First-principles data

At the PBEsol level, CoNiAs [F-43m] shows a unit-cell volume (12 atoms) of 153.3 Å³ and a volume per atom of 12.78 Å³. At the r2SCAN level, HB4O5F3 [P21] shows a unit cell volume of 225.7 Å³ and a number of atoms in the cell of 26. At the PBEsol level, Ti5Se3S [Cm] shows a unit cell volume (18 atoms) of 307.5 Å³. According to vdW-DF2, Ba3MgTa2O9 [P-3m1] has a unit cell volume (15 atoms) of 220.2 Å³. At the PET-OMat-S (machine-learned potential) level, Mn6NiAl [Pm-3] shows a unit-cell volume (Z = 1) of 89.69 Å³ and a volume per atom of 11.21 Å³. According to MACE-MPA-0 (machine-learned potential), B1 LiCl has a unit cell volume (Z = 4) of 139.3 Å³. According to r²SCAN+rVV10, K2CdBrCl3 [Immm] has a volume of the conventional unit cell (14 atoms) of 435.0 Å³. According to MACE-MPA-0 (machine-learned potential), Zr3GeO8 [P-43m] has a unit cell volume of 134.9 Å³ and a number of formula units Z of 1. At the MACE-MPA-0 (machine-learned potential) level, Al2CS [R3m] shows a volume of the unit cell (hexagonal axes) of 187.4 Å³, a number of formula units Z of 3 and a volume per atom of 15.62 Å³. According to r2SCAN, Ba3NiPuO6 [R-3c] has a conventional cell volume (hexagonal axes) of 1071 Å³, a number of formula units Z of 6 and a volume per atom of 16.22 Å³. At the r2SCAN level, CaHgF6 [R-3] shows a volume of the unit cell (hexagonal axes, Z = 3) of 370.6 Å³. According to PBEsol, Sr2Fe2CP2 [C2/m] has a cell volume of 237.3 Å³, a number of formula units Z of 2 and a volume per atom of 16.95 Å³.